| Formula | Space group | Method | Result |
|---|---|---|---|
| LuPdAl2 | Cmcm | r2SCAN | unit cell volume (Z = 4) 290.2 Å³ |
| MgCdTe2 | I-42d | optB88-vdW | cell volume 557.7 Å³; number of formula units Z 4 |
| AgZr2N2I2 | R-3m | r2SCAN+rVV10 | volume of the unit cell (hexagonal axes, Z = 3) 421.5 Å³ |
| TaMoPt2 | Cmmm | PET-OMAD-S (machine-learned potential) | unit cell volume (Z = 2) 122.5 Å³ |
| TaNb2W | F-43m | r2SCAN | unit cell volume (16 atoms) 277.6 Å³ |
| Cs2SiH6 | Fm-3m | OFR2 | volume of the unit cell 592.2 Å³; number of atoms in the cell 36 |
| ZrAl7 | Fm-3m | HSEsol | volume of the conventional unit cell (32 atoms) 535.8 Å³ |
| BaSr3Ag8As8 | I4/mmm | PET-OMAD-S (machine-learned potential) | volume of the unit cell (40 atoms) 873.8 Å³ |